DFT results

Crystal	Space group	Functional	Result
Ga$_{5}$Sc$_{3}$N$_{8}$	P3m1	GGA-PBE	unit cell volume (16 atoms) 205.4 Å³
NiPd$_{2}$O$_{4}$	Cmmm	GGA-PBEsol	unit cell volume 160.0 Å³; number of formula units Z 2
Co$_{4}$ZrTaSi$_{4}$	Cmmm	MS-B86bl	unit cell volume 257.2 Å³; number of atoms in the cell 20
Y$_{2}$Fe$_{2}$In	Cmmm	GGA-PBEsol	unit cell volume (10 atoms) 200.4 Å³
BaAu$_{2}$Ga	R$\bar{3}$m	MS-B86bl	unit cell volume (hexagonal axes) 309.6 Å³; number of formula units Z 3
β-Ge3N4	P63/m	PET-MAD-S 1.6 (machine-learned potential)	unit cell volume (14 atoms) 172.3 Å³
La$_{2}$AgZnSb$_{4}$	P$\bar{4}$m2	LDA	unit cell volume 200.6 Å³; number of formula units Z 1; volume per atom 25.07 Å³
CrCl	P4/nmm	r2SCAN+U	unit cell volume 86.20 Å³; number of atoms in the cell 4; volume per atom 21.55 Å³
NbAu$_{2}$	P6/mmm	LDA	unit cell volume 49.87 Å³; number of formula units Z 1
Pb$_{2}$GeSi$_{5}$	Cm	LDA	unit cell volume (16 atoms) 374.5 Å³; volume per atom 23.40 Å³
Eu2ZnP2	Cmc21	r²SCAN	unit cell volume (Z = 4) 469.4 Å³
KCuO	I4/mmm	GGA-PBEsol	unit cell volume (Z = 8) 462.3 Å³
TaRhSi	Pnma	r²SCAN	unit cell volume (12 atoms) 173.9 Å³
B2 calcia	-	r²SCAN	unit cell volume 24.68 Å³; number of atoms in the cell 2
K$_{5}$FeO$_{4}$	Pmmn	PBE+U	unit cell volume 412.8 Å³; number of formula units Z 2
half-Heusler ScPdSb	F-43m	PET-OMat-S (machine-learned potential)	unit cell volume (Z = 4) 259.7 Å³; volume per atom 21.64 Å³
BiIn2GaO5	P-6m2	r²SCAN	unit cell volume (9 atoms) 124.4 Å³
NaB$_{7}$N$_{7}$(H$_{2}$PO$_{2}$)	P$\bar{1}$	r2SCAN+rVV10	unit cell volume (40 atoms) 402.8 Å³
Rb$_{2}$ICl	Amm2	r2SCAN+rVV10	unit cell volume 995.8 Å³; number of formula units Z 6
WTeO5	P4	r²SCAN	unit cell volume 102.8 Å³; number of atoms in the cell 7; volume per atom 14.69 Å³
Nd$_{2}$MnO$_{4}$	Fmmm	GGA-PBEsol	unit cell volume (28 atoms) 352.4 Å³
L10 TiGa	-	PET-OMAD-S (machine-learned potential)	unit cell volume (Z = 1) 30.22 Å³
cubic molybdenum monocarbide	-	PW91	unit cell volume (8 atoms) 83.29 Å³
MgK$_{2}$SiSe$_{4}$	I$\bar{4}$2m	mBEEF	unit cell volume (16 atoms) 507.7 Å³
CeLiGe	P6$_{3}$/mmc	rev-vdW-DF2	unit cell volume (Z = 2) 126.1 Å³; volume per atom 21.01 Å³
P$_{2}$SSe$_{2}$	R$\bar{3}$m	optB86b-vdW	unit cell volume (hexagonal axes, Z = 3) 299.2 Å³
LaMoPO	P4/nmm	r²SCAN	unit cell volume 144.1 Å³; number of formula units Z 2
FeRe$_{2}$N$_{3}$	P4/mmm	r²SCAN	unit cell volume 63.66 Å³; number of atoms in the cell 6; volume per atom 10.61 Å³
TlCu7S4	P4/n	r²SCAN	unit cell volume (Z = 4) 789.6 Å³
YIn$_{2}$Cu$_{3}$O$_{6}$	C2/m	MACE-MPA-0+D3(BJ) (machine-learned potential)	unit cell volume (24 atoms) 350.7 Å³
Mg$_{2}$CdP$_{2}$	P3m1	r²SCAN	unit cell volume (5 atoms) 99.54 Å³; volume per atom 19.91 Å³
SrCu$_{2}$O$_{2}$	I4$_{1}$/amd	r²SCAN	unit cell volume 292.6 Å³; number of formula units Z 4